Calculated properties

Formula & Symmetry & Theory & Result \\
\hline
Sr$_3$Ir$_3$Zn & #63 & r²SCAN & V$_{zz}$ at the Zn nucleus -9.95 ×10²¹ V/m²; Zn-site field-gradient asymmetry parameter 0.76; magnitude of C$_Q$(Zn) 29.4 MHz; highest nuclear quadrupole resonance frequency of zinc 8.08 MHz \\
RaFe$_2$I$_8$ & #2 & r2SCAN+U+rVV10 & V$_{zz}$ at the Ra nucleus -4.17 ×10²¹ V/m²; Ra-site field-gradient asymmetry parameter 0.55; V$_{zz}$ at the Fe nucleus 0.48 ×10²¹ V/m²; Fe-site field-gradient asymmetry parameter 0.79 \\
Co$_2$MnSi & #123 & r²SCAN & V$_{zz}$ at the Co nucleus 3.17 ×10²¹ V/m²; Co-site field-gradient asymmetry parameter 0.84; magnitude of C$_Q$(Co) 32.2 MHz; highest nuclear quadrupole resonance frequency of cobalt 6.38 MHz; V$_{zz}$ at the Mn nucleus -3.87 ×10²¹ V/m²; Mn-site field-gradient asymmetry parameter 0.00 \\
Sc2TiO5 & Pnma & r²SCAN & V$_{zz}$ at the Ti nucleus -6.26 ×10²¹ V/m²; Ti-site field-gradient asymmetry parameter 0.57; magnitude of C$_Q$(Ti) 37.4 MHz; highest nuclear quadrupole resonance frequency of titanium 7.75 MHz \\
Ta$_{14}$WRu & #65 & r²SCAN & V$_{zz}$ at the W nucleus 14.8 ×10²¹ V/m²; W-site field-gradient asymmetry parameter 0.31; V$_{zz}$ at the Ru nucleus -1.39 ×10²¹ V/m²; Ru-site field-gradient asymmetry parameter 0.08; magnitude of C$_Q$(Ru) 15.5 MHz; highest nuclear quadrupole resonance frequency of ruthenium 4.64 MHz \\
CsAlThSe$_4$ & #11 & r2SCAN+rVV10 & V$_{zz}$ at the Cs nucleus 4.97 ×10²¹ V/m²; Cs-site field-gradient asymmetry parameter 0.40; magnitude of C$_Q$(Cs) 0.412 MHz; highest nuclear quadrupole resonance frequency of cesium 0.087 MHz; V$_{zz}$ at the Al nucleus -1.09 ×10²¹ V/m²; Al-site field-gradient asymmetry parameter 0.73 \\
Ca$_2$Ir$_3$Si$_5$ & #15 & r²SCAN & V$_{zz}$ at the Ca nucleus 0.91 ×10²¹ V/m²; Ca-site field-gradient asymmetry parameter 0.90; magnitude of C$_Q$(Ca) 0.897 MHz; highest nuclear quadrupole resonance frequency of calcium 0.175 MHz \\
TiNiPd$_2$Pt$_2$ & #26 & r²SCAN & V$_{zz}$ at the Ti nucleus -1.78 ×10²¹ V/m²; Ti-site field-gradient asymmetry parameter 0.32; magnitude of C$_Q$(Ti) 10.7 MHz; highest nuclear quadrupole resonance frequency of titanium 2.26 MHz; V$_{zz}$ at the Ni nucleus -2.31 ×10²¹ V/m²; Ni-site field-gradient asymmetry parameter 0.75 \\